Computed values

Crystal	Space group	System	Functional	Remark	Result	experiment
Ag5Al	P-62m	-	r2SCAN meta-GGA	-	calculated Eg 0.00 eV	-
Al12Dy3Ru4	No. 194	-	r2SCAN meta-GGA	-	shear modulus of elasticity 81.3 GPa; Young's modulus 202 GPa; Poisson's coefficient ν 0.24; ρ 6.39 g/cm3; bulk modulus B 132 GPa; elastic anisotropy (universal index) 0.07	density 6.3 g/cm³ (Gd3Ru4Al12 type, single crystal, 298 K)
C9H3BrOS2	No. 2	-	r2SCAN+rVV10 shifted to the HSE06 gap	-	optical absorption edge at 1 μm⁻¹ (direct transitions only) 2.82 eV; calculated optical absorption onset relative to Eg 0.10 eV; 589 nm absorption coefficient due to k-conserving transitions 0.00 per μm; ideal solar cell efficiency for a 0.5 μm thick absorber with direct absorption only 6.8 %	-
Mg2Rh3Si	Cmmm	-	r2SCAN meta-GGA	-	imaginary part of the interband dielectric function at 0.5 eV 27; imaginary part of the interband dielectric function at 0.75 eV 29; imaginary part of the interband dielectric function at 1 eV 27; imaginary part of the interband dielectric function at 1.25 eV 24; imaginary part of the interband dielectric function at 1.5 eV 23; imaginary part of the interband dielectric function at 2 eV 17	-
FeNbO4	No. 60	-	r2SCAN+U	-	site magnetic moment (max.) 3.96 Bohr magnetons; saturation magnetization 0.00 T; min(E_non-FM) − EFM -84.7 meV per magnetic atom	-
Ca2FMoO4	No. 12	-	r2SCAN+U	-	Curie-Weiss temperature θCW 17 K	-
CoIr5Rh6	No. 71	-	r2SCAN meta-GGA	-	calculated band gap including spin-orbit coupling 0.00 eV	-
(010)-oriented BaO17Sc4Si5 surface	No. 11	terminated by half a layer of O, with ScO beneath	r2SCAN meta-GGA	-	energy of occupied surface states above the valence band maximum 1.12 eV; azimuthally averaged tensile surface stress 1.3 N/m	-
Pb2SnTiO6	Fm-3m	-	DFT-LDA	-	calculated Eg 2.61 eV	-
GdOSi	No. 12	-	DFT (PBEsol)	-	formation energy -2.22 eV per atom	-
Cs2O2	Immm	Cs vacancy	r2SCAN+rVV10 with HSE06 band edges	further charges may be stable	ZPL of the conduction-band-to-defect transition (initial charge state 0) 1.94 eV; relaxation energy for electron capture in charge state 0 0.80 eV; mean phonon energy of the q → q − 1 electron-capture transition with q = 0 89 meV; classical electron capture barrier for charge state 0 0.41 eV; PL peak position for radiative electron capture by the 0 charge state 1.15 eV; emission bandwidth at 300 K for electron capture by a center of charge 0 0.65 eV	-
Bi3Ti4	No. 220	-	r2SCAN meta-GGA	-	number of electrons in occupied 3d states per Ti atom 2.9; barycentre of the filled part of the Ti 3d band referenced to the Fermi energy -1.81 eV; number of electrons in occupied 6s states per Bi atom 1.7; barycentre of the filled part of the Bi 6s band referenced to the Fermi energy -11.83 eV; number of electrons in occupied 6p states per Bi atom 3.9; barycentre of the filled part of the Bi 6p band referenced to the Fermi energy -3.56 eV	-
trigonal ZrS2 (0001)/rhombohedral ScCl3 (0001) heterostructure	-	-	r2SCAN+rVV10 with HSE06 band edges	-	valence band offset (film relative to the substrate) 2.10 eV; conduction band offset (film relative to the substrate) -1.38 eV	-
Pd8Sn	No. 139	-	r2SCAN meta-GGA	-	imaginary part of the interband dielectric function at 0.5 eV 87; imaginary part of the interband dielectric function at 0.75 eV 53; imaginary part of the interband dielectric function at 1 eV 38; imaginary part of the interband dielectric function at 1.25 eV 30; imaginary part of the interband dielectric function at 1.5 eV 23; imaginary part of the interband dielectric function at 2 eV 17	-
Sr3Mg9Zn2	Immm	-	r2SCAN meta-GGA	-	Sr-4d N(EF) per eV per Sr atom 1.05; Zn-3d N(EF) per eV per Zn atom 0.004	-
NbSBr3	C2/c	-	r2SCAN+rVV10	-	S quadrupolar coupling constant CQ (absolute value) 30.6 MHz; highest nuclear quadrupole resonance frequency of sulfur 15.3 MHz	-
CrO4V	No. 4	-	r2SCAN+U	-	calculated lowest direct bandgap 0.97 eV	-
orthorhombic LaInO3 (110)/orthorhombic SrZnO2 (001) heterostructure	-	-	r2SCAN+rVV10 with HSE06 band edges	-	valence band offset (film relative to the substrate) -0.28 eV; conduction band offset (film relative to the substrate) 0.21 eV	-
rocksalt PuSb	-	-	HSE06 hybrid DFT	-	N(E) within ~0.2 eV of EF 1.391 states/eV per atom; spin polarization near EF 88.39 %; maximum site-projected spin moment 5.007 Bohr magnetons	ordered moment 0.63 μB (for Pu)
Na3VOS3	Cmc21	(010) surface, ending in Na3S3 over VO, from the bulk band edges	r2SCAN meta-GGA	-	surface electron affinity χ 3.44 eV	-
CdCl3K	No. 62	-	r2SCAN+rVV10	-	m*_DOS (electrons) 0.44 m_e; effective density of states in the conduction band at 300 K 7.2e+18 per cm³; energy offset of the second conduction band from the first 0.51 eV; effective mass of holes 2.9 m_e; hole DOS effective mass 7.8 m_e; NV (300 K) 5.5e+20 per cm³	-
FeHLi2O8P2	No. 4	-	r2SCAN+U	-	energy above the convex hull 0.0 meV/atom; ρ 3.08 g/cm3	-
AsAuMg	No. 216	-	r2SCAN meta-GGA	-	volume-normalized absorption cross section of a small nanosphere in water (400–700 nm) 9.2 μm²/μm³; volume-normalized absorption cross section of a small nanosphere in water (700–1350 nm) 6.3 μm²/μm³	-
B2Pd7Sr3	No. 166	-	r2SCAN meta-GGA	-	mean imaginary part of the interband dielectric function from 800 to 2500 nm 35	-